DFT results

Q: What does PET-OMat-S (machine-learned potential) give for Ca2Pd6Sb3 (P-62m)?
A: The unit cell volume (11 atoms) is 235.8 Å³.

Task: estimate the DFT-HSE06 result for zinc-blende HgSe (F-43m).
Answer: unit cell volume (8 atoms) 236.8 Å³ and volume per atom 29.59 Å³

Q: What does MACE-MPA-0 (machine-learned potential) give for rock-salt BaS?
A: The unit cell volume (Z = 4) is 270.0 Å³ and the volume per atom is 33.75 Å³.

Task: estimate the DFT-PBEsol result for Sc4AsTe3 (#139).
Answer: unit cell volume (16 atoms) 374.5 Å³